Te substituting for N at the ZrB2(0001)/GaN(0001) interface, 2.85×10¹⁴ atoms/cm²; DFT (r2SCAN) (remark: carriers limit the shift; a lone dopant may differ; an idealized interface; this method failed its lab check on Si and Ge); ΔSBH for electrons (doped − undoped) -0.67 eV
Ge in place of Ga at the interface of NiAl(001) on GaAs(001), 0.78×10¹⁴ per cm²; DFT (r2SCAN) (remark: an idealized interface; this method failed its lab check on Si and Ge); ΔSBH for electrons (doped − undoped) -0.20 eV
tellurium replacing silicon at the interface between TiSi(001) and Si(111), 1.95×10¹⁴ atoms/cm²; hybrid DFT (HSE06) (remark: this method puts another site lower; a lone dopant may differ; an idealized interface; the same calculation in r2SCAN failed its lab check); ΔSBH for electrons (doped − undoped) -0.20 eV
WSi2(110)/Si(111) interface with Ni substituted for W, 1.95×10¹⁴ atoms/cm²; DFT (r2SCAN) (remark: another sort of site lies lower; a lone dopant may differ; an idealized interface; this method failed its lab check); ΔSBH for electrons (doped − undoped) 0.02 eV
C_N at the Pd(001)/GaN(0001) interface, 1.42×10¹⁴ atoms/cm²; DFT (r2SCAN) (remark: a lone dopant may differ; an idealized interface; this method failed its lab check on Si and Ge); ΔSBH for electrons (doped − undoped) -0.02 eV
Te in place of As at the interface of Ag(110) on GaAs(110), 2.2×10¹⁴ per cm²; DFT (r2SCAN) (remark: a lone dopant may differ; an idealized interface; this method failed its lab check on Si and Ge); ΔSBH for electrons (doped − undoped) 0.00 eV